First-principles data

Calculations on the (N_O + Zn_Ga) complex in InGaZnO4 [P2/m] (an ordered alloy) with r²SCAN (remark: N_O–Zn_Ga(+3) may not be converged; the host may rearrange around N_O–Zn_Ga(+2)) yield a charge-state transition level (3+/2+) referenced to the VBM of 0.19 eV.

Calculations on La7Ru2Ge2 [Imm2] with r²SCAN yield a minimum La–Ru interatomic distance of 2.65 Å and a minimum La–Ge interatomic distance of 3.07 Å.

With LDA, we obtain for the point defect Sn_Zn in sanmartinite (ZnWO4) (1 in 4) (remark: doubtful: it includes the strain energy of another functional's geometry) a substitutional energy of 1.51 eV.

With r²SCAN, we obtain for LaMoAsO [P4/nmm] (remark: metallic, and in good metals electrons carry most of the heat) a Pugh's ductility index (B/G) of 2.45, a longitudinal wave velocity of 4.80 km s⁻¹, a transverse acoustic velocity of 2.47 km s⁻¹, an average sound speed v_avg of 2.77 km s⁻¹, a Debye temperature of 310 K and a minimal lattice thermal conductivity (k_min) of 0.77 W/(m·K).

Calculations on BaCoO2Br [Cmcm] with r²SCAN+U yield an effective hole mass along the crystallographic c axis of 2.8 m_0 and a hole effective mass along the a axis of 13 m_0.

With r²SCAN+rVV10, we obtain for Tl2NbCl6 [I4/mmm] an average spin moment per Nb atom including induced moments of 1 μB.

Calculations on Mg2NiGe2 [C2/m] with r²SCAN yield a bare plasma frequency ωpl of 4.73 eV, a √⟨v_F²⟩ of 6.97 ×10⁵ m/s, a λ × ρ0 of 16.3 ×10⁻¹⁶ Ω m², a lowest plasma frequency ωp of 3.61 eV, a maximum Drude plasma frequency of 5.69 eV and a ρλ product along the best axis of 11.9 ×10⁻¹⁶ Ω m².

With r²SCAN+U, we obtain for NiWO4 [P2/c] (at 300 K) a lattice thermal conductivity κL of 9.2 W/(m·K), a κL (isotopically pure) of 9.3 W/(m·K), a phonon thermal conductivity κph in grains of size 100 nm of 6.0 W/(m·K), a lattice heat diffusivity of 3.2 mm²/s, a CV/V of 2.84 MJ/(m³ K) and a heat-capacity-weighted relative anharmonic linewidth (% of phonon frequency) of 1.6.

Calculations on La8CoNiPt2 [P2/m] with r²SCAN yield an orbital-resolved DOS at EF for La 5d (eV⁻¹ per La atom) of 0.81, an orbital-resolved DOS at EF for La 4f (eV⁻¹ per La atom) of 0.083, an orbital-resolved DOS at EF for Co 3d (eV⁻¹ per Co atom) of 0.32, an orbital-resolved DOS at EF for Ni 3d (eV⁻¹ per Ni atom) of 0.23 and an orbital-resolved DOS at EF for Pt 5d (eV⁻¹ per Pt atom) of 0.10.

Calculations on La2SI2 [R-3m] with r²SCAN+rVV10 yield a bare plasma frequency ωpl of 1.56 eV, a √⟨v_F²⟩ of 3.15 ×10⁵ m/s, a λ × ρ0 of 72.4 ×10⁻¹⁶ Ω m², a lowest plasma frequency ωp of 0.14 eV, a maximum Drude plasma frequency of 1.91 eV and a ρλ product along the best axis of 48.4 ×10⁻¹⁶ Ω m².

With r²SCAN+rVV10 shifted to the HSE06 gap, we obtain for Na5AuSb2 [R-3m] an ordinary index no at 589 nm (E ⊥ c) of 3.08 and a refractive index nc at 589 nm of 4.84.

With r²SCAN, we obtain for Hf3Rh2PdGaAl2 [Amm2] an unscreened intraband plasma energy of 3.24 eV, a smallest principal Drude plasma energy ħω_p of 1.74 eV, an energy of the lowest plasmon mode of 17.15 eV, a solar absorptivity of the opaque material of 45 %, a luminous transmittance T_lum for a 10 nm thin film of 19 % and a width of the hyperbolic region of 0.30 eV.

With GW (G0W0@PBEsol), we obtain for Ba2GaO3Cl [P4/nmm] (on the lattice of Ba2ScO3Cl) a calculated band gap of 2.89 eV.

With r²SCAN, we obtain for SrCuScS3 [P2_1/m] an average Bader volume per Sr atom of 18.5 Å³, an average Bader volume per Cu atom of 12.3 Å³, an average Bader volume per Sc atom of 10.1 Å³ and an average Bader volume per S atom of 28.0 Å³.

Calculations on AlPd2Cu [P4/mmm] with LDA yield a compression modulus of 199 GPa.

With r²SCAN, we obtain for Rb2PbSnO4 [Pmn2_1] an electron effective mass for density of states calculations of 1.3 m_0, a NC (300 K) of 3.7e+19 cm^-3, an energy difference between the first and second conduction bands of 0.00 eV, a hole effective mass mp* of 1.0 m_0, a hole density-of-states effective mass of 8.9 m_0 and a Nv at 300 K of 6.7e+20 cm^-3.

With HSE06 + SOC, we obtain for electrons in SrZnBi2 [I4/mmm] a S (900 K, doping 1e+18 cm⁻³) of -43 μV K⁻¹, a S (900 K, doping 1e+19 cm⁻³) of -44 μV K⁻¹, a S (900 K, doping 1e+20 cm⁻³) of -54 μV K⁻¹ and a S (900 K, doping 1e+21 cm⁻³) of -78 μV K⁻¹.

With HSE06+D3(BJ), we obtain for TiMo2Se6 [P3m1] a minimum optical phonon frequency ω_min at the Γ point (imaginary modes negative) of 29.31 cm^-1.

Calculations on Cmcm ScSi(010) on F-43m BeTe(110) with r²SCAN+rVV10 (remark: this method failed a lab check: work of separation) yield a work of separation per unit area of 0.92 J m-2.

With r²SCAN, we obtain for TiCoPtZn(100) [F-43m] (half a layer of CoPt termination above TiZn) a Co magnetic moment (topmost sites, within atomic spheres) of 1.66 μB.

Calculations on HgSnBrCl [Pm] with r²SCAN+rVV10 yield an E_hull of 118 meV per atom, a cohesive energy of the solid of 2.41 eV/atom, a mass density of 5.88 g/cm³ and a ΔHf (incl. SOC) of -0.641 eV/atom.

With r²SCAN, we obtain for ScAgCuIn [F-43m] (+1% biaxial strain in the (001) plane) a minimum optical phonon frequency ω_min at the Γ point (imaginary modes negative) of 100.5 cm^-1.

With r²SCAN, we obtain for MnCuP(20-21) [P-62m] a specific surface energy of 0.96 J m-2.

Calculations on Pca21 HfO2(100) on Pnma NiSi(001) with r²SCAN+rVV10 (remark: this method missed its lab check) yield an electronic contribution to the film's out-of-plane dielectric constant of 4.63.

With r²SCAN+rVV10, we obtain for C10H2I2O2S2 [P2_1/c] an electron effective mass for density of states calculations of 5.5 m_0, a NC (300 K) of 3.3e+20 cm^-3, an energy difference between the first and second conduction bands of 0.00 eV, a hole effective mass mp* of 1.6 m_0, a hole density-of-states effective mass of 2.7 m_0 and a Nv at 300 K of 1.1e+20 cm^-3.

Calculations on NaCl-type YTe with r²SCAN+rVV10 yield an ωp (E ∥ a) of 5.93 eV, a plasma frequency ωp along b of 5.93 eV, a Drude plasma frequency for E ∥ c of 5.93 eV and a maximum directional plasma frequency ωp,max of 5.93 eV.

With r²SCAN+rVV10 and r²SCAN, we obtain for CsSeCN [Pnma] a vibrational frequency with the highest IR intensity of 2092 cm^-1, an integrated IR intensity (strongest peak) of 417 km/mol, a total intensity of the IR-active modes of 825 km/mol and a highest LO frequency of the IR-active modes of 2106 cm^-1.

Calculations on CuInSSe [I2_12_12_1] (-2.25% uniaxial strain along [001]) with HSE06 yield a V/N of 23.0 Å³/atom.

Calculations on Tm3Pt4 [R-3] with r²SCAN yield a L* of 79, an a* value of -2, a color parameter b* of 5 and a colour coordinate C* (CIELAB) of 6.

With r²SCAN, we obtain for a neutral Zr vacancy in Zr3Pt4 [R-3] (Zr-rich) a formation energy before geometry optimization of 3.95 eV and a net moment change of 0.0 μB.

Calculations on SrAuSn3 [I4mm] with PBEsol yield a V/N of 27.2 Å³/atom.

With r²SCAN, we obtain for La2Ag2Sn [Immm] a resistivity × MFP, worst axis of 27.0 ×10⁻¹⁶ Ω m².